First-principles data

Ti$_3$Cr$_2$Si$_3$ [No. 63] by r²SCAN => mass density 4.65 g cm⁻³, energy above the convex hull of competing phases 125 meV per atom, cohesive energy E$_c$ 4.87 eV/atom, DOS at E$_F$ 0.48 per eV per atom
NaIn$_4$Bi$_3$ [No. 164] by r²SCAN+rVV10 => mass density 6.61 g cm⁻³, energy above the convex hull of competing phases 60 meV per atom, cohesive energy E$_c$ 2.49 eV/atom, DOS at E$_F$ 0.22 per eV per atom
Lu2IBr5 [C2] by r²SCAN => mass density 3.79 g cm⁻³, energy above the convex hull of competing phases 20 meV per atom, cohesive energy E$_c$ 4.05 eV/atom
HfZr$_3$Ti$_3$Ga [No. 156] by r²SCAN => mass density 6.972 g cm⁻³, mean nearest-neighbour (NN) spacing 2.921 Å, lattice constant a 6.123 Å, lattice parameter c 9.765 Å, mean distance between the gallium site and the 12 closest atoms 3.024 Å
a-Hf$_{0.91}$Te$_{0.09}$O$_x$ by r²SCAN+rVV10 (remark: a learned potential made the glass) => ρ 8.95 g cm⁻³
Y$_5$Sb$_4$Te [No. 71] by r²SCAN+rVV10 => mass density 5.97 g cm⁻³, energy above the convex hull of competing phases 3 meV per atom, cohesive energy E$_c$ 5.01 eV/atom, DOS at E$_F$ 0.21 per eV per atom
Ca$_3$YZn$_4$ [No. 38] by r²SCAN => mass density 3.88 g cm⁻³, energy above the convex hull of competing phases 44 meV per atom, cohesive energy E$_c$ 2.28 eV/atom, DOS at E$_F$ 0.88 per eV per atom
fergusonite DyNbO$_4$ by r²SCAN => mass density 7.21 g cm⁻³, energy above the convex hull of competing phases -118 meV per atom